DFT results

Calculations on Ag₂NiPdO₄ [No. 10] with r2SCAN+U yield a formation energy of -0.70 eV per atom. With DFT-r2SCAN, we obtain for a random alloy of GdAl0.125Ga0.875O3 [Pnma] a formation energy of -3.02 eV per atom. Calculations on Sn2SiGe3 [P3m1] with DFT-PBEsol yield a formation energy of 0.08 eV per atom. Calculations on Fe₂Co₅ [No. 166] with DFT-r2SCAN yield a formation energy of -0.09 eV per atom. With DFT-r2SCAN, we obtain for BaMgSi [No. 129] a formation energy of -0.48 eV per atom. Calculations on RbNaMg₂P₂ [No. 99] with DFT-r2SCAN yield a formation energy of -0.75 eV per atom. With DFT-r2SCAN, we obtain for Mn₁₅Co₄Ga [No. 123] a formation energy of -0.09 eV per atom. Calculations on Hg₄SnSe₂Te₃ [No. 44] with DFT-PBEsol yield a formation energy of -0.16 eV per atom. With DFT-r2SCAN, we obtain for NbPt₆Sn [No. 123] a formation energy of -0.52 eV per atom. Calculations on Ba2MgAu [P4/mmm] with DFT-r2SCAN yield a formation energy of -0.39 eV per atom. Calculations on indium monobismuthide [No. 225] with DFT-r2SCAN yield a formation energy of 0.03 eV per atom. Calculations on Ti₂NbB₄ [No. 71] with RPA@r2SCAN yield a formation energy of -0.90 eV per atom. With DFT-PBEsol, we obtain for Sr₂Mo₂NO₅ [No. 123] a formation energy of -2.29 eV per atom. With DFT-PBEsol, we obtain for CoPdSi₄ [No. 166] a formation energy of -0.44 eV per atom. Calculations on K₃GeSe₃ [No. 12] with PBEsol+D3(BJ) (remark: doubtful: it includes the strain energy of another functional's geometry) yield a formation energy of -1.00 eV per atom. With SevenNet-l3i5+D3(BJ) (machine-learned potential), we obtain for NaGeP [No. 160] a formation energy of -0.33 eV per atom. Calculations on Sr₃Pd₂Ag₉ [No. 71] with DFT-r2SCAN yield a formation energy of -0.24 eV per atom. Calculations on Nb2Pt2Se5Te3 [P3m1] with optB88-vdW (remark: doubtful: it includes the strain energy of another functional's geometry) yield a formation energy of -0.44 eV per atom. With DFT-r2SCAN, we obtain for La₈Ir₂₄AuGa₁₅ [No. 35] a formation energy of -0.71 eV per atom. With DFT-r2SCAN, we obtain for Sc₂Co₃Ir₃B₄ [No. 191] (2/2 SL) a formation energy of -0.52 eV per atom. Calculations on Rb₂CoBeH₆ [No. 164] with DFT-r2SCAN yield a formation energy of -0.27 eV per atom. Calculations on Sn₃Te₂Se [No. 62] with r2SCAN+rVV10 yield a formation energy of -0.33 eV per atom. With optPBE-vdW, we obtain for SrLaYAg [No. 99] a formation energy of -0.13 eV per atom. With DFT-HSE06, we obtain for Mo₂SnP [No. 31] a formation energy of -0.16 eV per atom.